Calculated properties

Within mBEEF, YZr<sub>4</sub>N<sub>4</sub>(001) surface [I4/m, tetragonal] (t<sub>film</sub> = 6.8 Å) is found to have a calculated E<sub>g</sub> of 0.00 eV.
orthorhombic Pb2ScAlSe5 [Cmc21, orthorhombic] was studied in r²SCAN+rVV10, where its avg. Bader vol. (Pb) equals 25.1 Å³, its avg. Bader vol. (Sc) equals 10.9 Å³, its avg. Bader vol. (Al) equals 6.1 Å³ and its avg. Bader vol. (Se) equals 32.6 Å³.
FeGaAl [I4mm] (at 8 GPa) was studied in DFT-r2SCAN, where its volume per atom equals 11.9 Å^3/atom.
Within DFT-r2SCAN, BaCoN<sub>3</sub>(001) surface [C2/m, monoclinic] (top layer N, then N and Ba) is found to have an on-site magnetic moment μ of the outermost Co atoms of 1.05 μB.